With r2SCAN, we obtain for rock salt germanium monosulfide (Fm-3m, #225) a unit cell volume of 156.8 Å³ and a number of formula units Z of 4.

With r2SCAN, we obtain for Bi2Ca3NaH (Immm, #71) a volume of the unit cell of 373.9 Å³, a number of atoms in the cell of 14 and a volume per atom of 26.70 Å³.

Calculations on Ir5V3 (Amm2, #38) with optB86b-vdW yield a unit-cell volume (Z = 2) of 221.1 Å³ and a volume per atom of 13.82 Å³.

Calculations on diamond-cubic germanium with LDA yield a volume of the unit cell of 174.9 Å³ and a number of atoms in the cell of 8.

Calculations on ScZrNb4Cu3 (P4/nmm) with r2SCAN yield a volume of the unit cell of 306.2 Å³ and a number of formula units Z of 2.

With r2SCAN, we obtain for In18Mo2ReO36 (P-3) a volume of the unit cell (57 atoms) of 701.1 Å³.

With PBE, we obtain for wurtzite aluminum antimonide (P63mc, #186) a volume of the unit cell of 120.6 Å³ and a number of atoms in the cell of 4.

Calculations on AlGaNSb (Pmm2, #25) with PBE yield a unit cell volume of 76.91 Å³ and a number of formula units Z of 1.

With r2SCAN, we obtain for Cr4S3Se3 (R3, #146) a conventional cell volume (hexagonal axes) of 557.5 Å³, a number of formula units Z of 3 and a volume per atom of 18.58 Å³.

With MACE-MPA-0 (machine-learned potential), we obtain for MgZnPb2Sb4 (I-4) a unit cell volume (16 atoms) of 557.8 Å³ and a volume per atom of 34.86 Å³.

Calculations on V2CGe MAX phase with SevenNet-0 (machine-learned potential) yield a unit cell volume of 95.50 Å³ and a number of formula units Z of 2.

Calculations on NaLuSSe (I41md, #109) with PBE+D3 yield a unit-cell volume of 356.7 Å³ and a number of atoms in the cell of 16.

With LDA, we obtain for magnesium chloride (MgCl2) (P-4m2, #115) a volume of the conventional unit cell of 72.72 Å³ and a number of formula units Z of 1.

Calculations on NbW2Mo (Immm) with r2SCAN yield a unit cell volume of 130.2 Å³ and a number of formula units Z of 2.

With r2SCAN, we obtain for spinel V2MnO4 a volume of the conventional unit cell (56 atoms) of 608.2 Å³ and a volume per atom of 10.86 Å³.

With PBE, we obtain for Cd2SeS (P-4m2) a volume of the conventional unit cell of 111.6 Å³ and a number of formula units Z of 1.

Calculations on LiAsSe2 (R-3, #148) with r2SCAN yield a volume of the unit cell (hexagonal axes) of 1742 Å³, a number of formula units Z of 18 and a volume per atom of 24.19 Å³.

Calculations on PtLaC2 (Amm2, #38) with r2SCAN yield a volume of the unit cell (8 atoms) of 125.1 Å³.

With PBEsol, we obtain for Y3CuZn2 (P-3m1) a unit cell volume of 127.5 Å³, a number of atoms in the cell of 6 and a volume per atom of 21.24 Å³.

With r2SCAN, we obtain for AlGaV (Cmmm, #65) a volume of the unit cell (Z = 4) of 183.8 Å³.

Calculations on ScZrAu2 (Pm) with r2SCAN yield a cell volume V (Z = 1) of 80.80 Å³ and a volume per atom of 20.20 Å³.

With PET-OMAD-S (machine-learned potential), we obtain for Pd2GeSi (Pmn21) a unit cell volume of 121.2 Å³ and a number of formula units Z of 2.

With r2SCAN, we obtain for Mg3ZnS4 (P-1) a conventional cell volume (8 atoms) of 137.6 Å³.

Calculations on SnHgEr (P63mc, #186) with r2SCAN yield a cell volume V of 146.5 Å³ and a number of formula units Z of 2.

With r2SCAN, we obtain for Ag2Hf(BO3)2 (C2/m) a volume of the conventional unit cell (Z = 2) of 258.3 Å³ and a volume per atom of 11.74 Å³.

Calculations on K2SrSiS3Se (P1, #1) with r2SCAN0+SOC yield a cell volume V of 212.4 Å³ and a number of atoms in the cell of 8.

Calculations on NpBi6O12 (R-3, #148) with r2SCAN yield a unit cell volume (hexagonal axes, Z = 3) of 927.4 Å³.

Calculations on In2PSb (C2/m) with r2SCAN yield a unit cell volume of 195.0 Å³ and a number of formula units Z of 2.

With HSE06, we obtain for As8O11 (P1, #1) a unit cell volume (Z = 1) of 366.5 Å³.

Calculations on InRu2Th2 (P4/mbm, #127) with r2SCAN yield a volume of the unit cell of 224.1 Å³ and a number of formula units Z of 2.

With PBE, we obtain for Lu2RbF7 (Cmmm, #65) a volume of the unit cell (20 atoms) of 341.6 Å³.

Calculations on NiPdP (P-62m, #189) with r2SCAN yield a unit cell volume (9 atoms) of 112.3 Å³.